Computed values

Formula, Space group, Theory, Gap slope with pressure [meV/GPa], Calculated gap slope with log volume [eV], Calculated least direct gap slope with log volume [eV], Log moment slope with log volume, Hydrostatic bulk modulus [GPa]
AgPtF4, I4/mcm, DFT-r2SCAN, -0.5, 0.03, 0.32, 0.15, 61.0